r²SCAN predicts that the (101) facet of tetragonal HfZnN2 (I4_1/amd) (ZnN-terminated, with HfN beneath) has a shift of the outer N atoms toward the vacuum, relative to the slab midplane of -0.04 Å and a shift of the outer Zn atoms toward the vacuum, relative to the slab midplane of -0.27 Å.